Simulation summary

We ran r²SCAN on the (20-23) facet of GaHfPd2 [P63/mmc] and found that its surface energy per unit area is 1.80 J m⁻².
When a Ho dopant on a Ga site in ordered Ga0.25Al0.75N [Pmn21] (in the growth that favours it most) is calculated with r2SCAN with HSE06 band edges, the formation energy ΔEf with the Fermi level at the center of the bandgap is 1.75 eV.